With PET-OMAD-S (machine-learned potential), we obtain for ZrHf7Si8 in Pmmm a unit-cell volume of 275.9 Å³, a number of formula units Z of 1 and a volume per atom of 17.24 Å³. With DFT (PBE), we obtain for MgPr3Ni14 in R3m a unit-cell volume (hexagonal axes) of 773.3 Å³ and a number of atoms in the cell of 54. Calculations on MgHg2Te3 in P3m1 with DFT (PBEsol) yield a unit-cell volume of 410.7 Å³ and a number of formula units Z of 2. Calculations on Ba3BeO4 in R-3c with r2SCAN+rVV10 yield a unit-cell volume (hexagonal axes) of 830.9 Å³, a number of formula units Z of 6 and a volume per atom of 17.31 Å³. With DFT (PBEsol), we obtain for ScGaS2Se in P2/m a unit-cell volume (5 atoms) of 108.0 Å³. Calculations on CaIrRuGe2 in I-4m2 with hybrid DFT (HSE06) yield a unit-cell volume (Z = 2) of 179.1 Å³ and a volume per atom of 17.91 Å³. With DFT (r2SCAN), we obtain for CaSc2In4 in I4/mmm a unit-cell volume of 347.4 Å³ and a number of atoms in the cell of 14. Calculations on Ru2WO7 in P21/c with r2SCAN+rVV10 yield a unit-cell volume (80 atoms) of 884.0 Å³ and a volume per atom of 11.05 Å³.